formula; space group; case; theory; remark; result
TlSbO4; P21/c, no. 14; (11-1) slab; DFT-r2SCAN; -; VBM depth below vacuum 7.3 eV
ScTi3; Pmm2, no. 25; -; DFT-r2SCAN; -; Weiss temperature θW 74 K
Ga2HfO3; Cmcm, no. 63; -; DFT-r2SCAN; -; formation energy from the elements -2.0 eV atom⁻¹
Sr2Mn2OSe2F2; I4/mmm, no. 139; -; DFT-r2SCAN; -; "electron DOS effective mass 2.6 mₑ; conduction-band effective DOS at 300 K 1.1e+20 cm⁻³; energy difference from the first conduction band to the next with the same spin 0.00 eV; effective mass of holes 1.9 mₑ; hole DOS effective mass 5.2 mₑ; VB effective density of states at 300 K 3e+20 cm⁻³"
LiGaCl4; P21/c; (010) surface, ending in Li over Cl; DFT-r2SCAN; -; "offset of occupied surface levels above the VB edge 0.32 eV; direction-averaged surface stress (tensile positive) 0.0 N/m"
BaSb2F12 (barium hexafluoroantimonate); P-1, no. 2; Si dopant on a Sb site; r2SCAN+rVV10 with HSE06 band edges; further charges may be stable; "(-/0) level relative to the valence band maximum 4.31 eV; (-/0) level's depth below the conduction band minimum 3.08 eV"
SrMoO4(001) covered by BaSrTi2O6(110) [perovskite (100)]; -; -; r2SCAN+rVV10; -; "ideal work of separation 1.18 J/m^2; closest atomic contact across the interface 2.19 Å; interface dipole potential 1.02 eV"
2H-YCuO2; P63/mmc; P substituting for Cu, 1 in 8; SOGGA; -; "net spin magnetic moment per cell 2.001 μ_B; maximum site-projected spin moment 0.562 μ_B"
Ca2MnZnO2SeS; P3m1, no. 156; -; SOGGA; -; magnetic moment 0.6 μB/atom
BaSr2Ga; P4/mmm; -; DFT-HSE06; -; bulk modulus 15 GPa
Sr2AuRhO6; C2/m, no. 12; -; DFT-r2SCAN; "has imaginary modes; without LO-TO splitting"; highest optical phonon frequency at Γ 694 cm^-1
ordered Al2Se0.5S2.5; Cm, no. 8; -; DFT (LDA); -; "hole effective mass (harmonic mean over directions) 0.726 mₑ; mixing enthalpy with respect to Cmc21 Al2S3 and Cmc21 Al2Se3 11.17 meV per atom"
BaMg6Sn6; Immm, no. 71; -; DFT-r2SCAN; -; "nearest-neighbour spacing d(Sn–Sn) 2.86 Å; nearest-neighbour Mg–Sn distance 2.96 Å; nearest-neighbour Ba–Sn distance 3.35 Å"
ordered Zr3ZnAl0.5In1.5; I4mm, no. 107; -; DFT-HSE06; -; electronic density of states near the Fermi level (within about 0.4 eV) 0.548 states/eV per atom
Mn5CrO8; C2/m, no. 12; -; r2SCAN+U; -; "C11 236 GPa; C12 117 GPa; C13 117 GPa; C22 277 GPa; C23 106 GPa; C33 256 GPa"
CaSO4(100) covered by AgGaTe2(101); -; -; r2SCAN+rVV10; -; "ideal work of separation 0.189 J/m^2; closest atomic contact across the interface 2.58 Å; interface dipole potential 0.171 eV"